First-principles data

## Mg-Y-Pd compound MgYPd4 (F-43m, no. 216)
HSE results
unit-cell volume (Z = 4): 427.1 Å³